Calculated properties

Q: What does LDA give for $\mathrm{Au_{Hg}}$ in monoclinic HgCN$_{2}$ (space group P2$_{1}$/c, no. 14) (1 in 8) (remark: doubtful)?
A: The net μ$_{spin}$ per cell is 0.331 μB and the largest local magnetic moment (spin contribution) is 0.074 μB.

Task: estimate the LDA result for $\mathrm{Mn_{Cd}}$ (site 1 of 2) in orthorhombic MgCd$_{3}$Te$_{4}$ (space group Pmm2, no. 25) (1 in 12).
Answer: net μ$_{spin}$ per cell 5 μB and largest local magnetic moment (spin contribution) 4.570 μB

Q: What does HSE06 give for neutral $\mathrm{V_{I}}$ in tetragonal PrBi$_{2}$O$_{4}$I (space group P4/mmm, no. 123) (32-atom cell)?
A: The net μ$_{spin}$ per cell is 7.903 μB and the largest local magnetic moment (spin contribution) is 1.922 μB.

Q: What does mBJ give for Cr substituting for Ti in half-Heusler TiPtGe (space group F-43m) (12.5% Cr)?
A: The net μ$_{spin}$ per cell is 2 μB and the largest local magnetic moment (spin contribution) is 2.111 μB.